[DFT-r2SCAN] ScOF (space group Fddd): Sc-site Vzz = 5.02 ×10²¹ V/m², EFG asymmetry parameter η at the Sc site = 0.45, abs(CQ) for Sc = 26.7 MHz, frequency of the uppermost Sc NQR line = 5.61 MHz, O-site Vzz = -0.43 ×10²¹ V/m², EFG asymmetry parameter η at the O site = 0.85